DFT results

According to DFT (r2SCAN), Pd$_6$CuSb$_2$ in C2/m has a Re ε$_r$ at 633 nm wavelength of -5.3 and an imaginary relative permittivity (2nk) at 633 nm of 13. According to r2SCAN with HSE06 band edges, a $\mathrm{Ge_{As}}$ center in AuAsO$_4$ in C2/c (remark: further charges may be stable) has a zero-phonon transition energy for electron capture by the q = 0 defect of 2.21 eV, a d$_{FC}$ (electron capture, initial charge state 0) of 0.53 eV, a mean phonon energy E$_{ph}$ for capture of an electron by the 0 charge state of 76 meV, a Huang–Rhys factor (lower bound) for electron capture in the 0 charge state of 7.0, a classical activation energy for non-radiative electron capture by a centre of charge 0 of 1.31 eV and an E$_{em}$ (radiative e⁻ capture, initial charge 0) of 1.67 eV. According to DFT (r2SCAN), ZrFe$_4$Zn in F$\bar{4}$3m has a net magnetization of 1.4 Bohr magnetons per atom. At the DFT (r2SCAN) level, CaNiRhAs$_2$ in I$\bar{4}$m2 shows a Re ε$_r$ at 633 nm wavelength of 2.8 and an imaginary relative permittivity (2nk) at 633 nm of 14. At the DFT (PBEsol) level, CaTa$_4$C$_5$ in R$\bar{3}$m shows a modulus of rigidity of 184 GPa and a Young modulus of 446 GPa. At the DFT (r2SCAN) level, ScZr$_3$Zn$_8$ in R3m shows a maximum ρλ over the transport axes of 23.3 ×10⁻¹⁶ Ω m² and a transport spin polarisation of -14 %. At the DFT (r2SCAN) level, TlZnAsO$_4$ in P2$_1$ (remark: signs depend on the cell's orientation) shows a Pockels coefficient r$_{22}$ of -2.59 pm/V, a Pockels coefficient r$_{43}$ of 1.54 pm/V, a Pockels coefficient r$_{32}$ of 1.16 pm/V, a Pockels coefficient r$_{52}$ of -0.73 pm/V, a Pockels coefficient r$_{41}$ of 0.60 pm/V and a Pockels coefficient r$_{61}$ of 0.59 pm/V. According to r2SCAN+rVV10 and r2SCAN, SeS$_2$ (selenium disulfide) in C2 has a single-crystal elastic constant C11 of 26.6 GPa, a single-crystal elastic constant C12 of 3.5 GPa, a single-crystal elastic constant C13 of 25.6 GPa, a single-crystal elastic constant C22 of 18.2 GPa, a single-crystal elastic constant C23 of 10.1 GPa and a single-crystal elastic constant C33 of 63.4 GPa.